First-principles data

PBEsol, with the gap widened to HSE06's run on famatinite-type InGa3N4, carriers: electrons finished: electronic permittivity with the gap widened to HSE06's = 5.8, static permittivity with the gap widened to HSE06's = 10.8